Computed values

r2SCAN+rVV10 predicts that glassy indium magnesium oxide (Mg/(In+Mg) = 0.26) (remark: a learned potential made the glass) has a constant-volume specific heat (harmonic approximation, 100 K) of 0.175 J/(g K), a constant-volume specific heat (harmonic approximation, 150 K) of 0.262 J/(g K), a constant-volume specific heat (harmonic approximation, 200 K) of 0.330 J/(g K), a constant-volume specific heat (harmonic approximation, 250 K) of 0.378 J/(g K), a constant-volume specific heat (harmonic approximation, 300 K) of 0.412 J/(g K) and a constant-volume specific heat (harmonic approximation, 400 K) of 0.453 J/(g K).

r2SCAN+SOC gives RbBa2AgBr6 (R3) a calculated lowest direct band-gap energy E<sub>dir</sub> of 3.724 eV.

BEEF-vdW predicts that the (1 0 0) face of orthorhombic La<sub>3</sub>Cu (No. 62) (thickness t = 10.5 Å) (remark: doubtful: it includes the strain energy of another functional's geometry) has a specific surface energy of 0.85 J/m².

RPA+ on r2SCAN's orbitals predicts that interstitial Ga diffusion in ordered zinc blende Si<sub>0.5</sub>Ge<sub>0.5</sub> (+1 charge state) (remark: r2SCAN's gap at that k-point is only 0.47 eV in one structure, and the RPA is unsure at small gaps) has a migration energy for three-dimensional diffusion of 1.37 eV.

DFT (r2SCAN) gives a neutral vacant Ti site (site 2 of 4) in monoclinic Ti<sub>3</sub>NbC<sub>2</sub>N<sub>2</sub> (No. 6) (supercell of 32 atoms) a density of states within about 0.4 eV of the Fermi energy of 0.287 states/eV per atom.

r2SCAN+rVV10 predicts that triclinic BiZrO<sub>4</sub> (No. 2) has a mass density of 7.73 g/cm3, a formation energy ΔE<sub>cp</sub> relative to the most competing phases of 45 meV/atom and an E<sub>coh</sub> of 5.73 eV per atom.

r2SCAN+rVV10, for the best-conducting or the mean polarisation gives TiGaGe (Cmcm) (remark: above a zero of ε1 at 1.30 eV that is too damped to count) a lowest plasmon resonance energy (max-conductivity or avg. polarization) of 17.23 eV.

r2SCAN+rVV10 gives monoclinic ThTe<sub>3</sub> (No. 11) an electron affinity (EA) of a single layer of 4.82 eV, a layer thickness z<sub>max</sub> − z<sub>min</sub> from atomic coordinates of 7.04 Å, an interlayer spacing in the crystal of 10.41 Å and a minimum interatomic separation between neighbouring layers of 4.31 Å.

r2SCAN+rVV10 predicts that monoclinic C<sub>4</sub>H<sub>4</sub>N<sub>2</sub> (No. 14) has an electron effective mass along b of 2.6 mₑ, an effective electron mass m*<sub>e</sub> (∥ [101]) of 17 mₑ and an effective electron mass m*<sub>e</sub> (∥ [10−1]) of 22 mₑ.

r2SCAN with HSE06 band edges gives Al on Zn's site in Zn2MoO4(TeO3) (P21) (site 2a at 0.02 0 0.26) a ZPL energy for hole capture by the 0 charge state of 3.61 eV, a lattice reorganization energy λ (h⁺ capture, initial q = 0) of 1.02 eV, an average vibrational quantum for hole capture by a center of charge 0 of 78 meV, a lower limit on the Huang–Rhys factor for hole capture by a center of charge 0 of 13.1, a classical activation energy for non-radiative capture of a hole by the defect with charge 0 of 1.65 eV and an E<sub>em</sub> (radiative h⁺ capture, initial charge 0) of 2.59 eV.

DFT (r2SCAN) gives tetragonal YRu<sub>2</sub>P<sub>2</sub> (No. 139) (remark: without LO-TO splitting) a top zone-centre optical mode of 415 cm-1.

r2SCAN+U predicts that tetragonal La<sub>2</sub>MnAlO<sub>6</sub> (No. 123) has a ΔH<sub>f</sub> of -3.31 eV per atom.